r2SCAN run on monoclinic ZrO2 [#14], Ta incorporated on the Zr sublattice adjacent to C incorporated on the O sublattice finished: lowest energy found relative to the nearest pair (charge -1, 4.63 Å apart) = 0.70 eV, lowest energy found relative to the nearest pair (charge -1, 4.94 Å apart) = 0.74 eV